## Ba2LuCmO6 [Fm-3m]
r2SCAN results
total magnetization: 5 μB per formula unit
magnetic polarization J: 0.36 T
spin polarisation P(E<sub>F</sub>): 100 %